First-principles data

When ScPSe3S [P-1] is calculated with r2SCAN+rVV10, the in-plane effective electron mass m*e,∥ is 0.72 m_0, the DOS effective mass md* of the conduction band is 1.8 m_0, the conduction-band effective DOS at 300 K is 6e+19 cm⁻³, the energy difference between the first and second conduction bands is 0.59 eV, the hole mass is 1.2 m_0 and the intralayer hole effective mass is 1.0 m_0.